Calculations on Fe$_{2}$SbS$_{3}$ (space group Pm) with r2SCAN yield a DOS at E$_{F}$ with SOC of 0.22 per eV per atom.